1. Zn<sub>2</sub>ZrO<sub>4</sub> (Imma, No. 74): HISS computed direct gap E<sub>g</sub>,dir 5.360 eV
2. VS3 (P21/m): r2SCAN+rVV10 magnetic moment per atom 0.0 Bohr magnetons per atom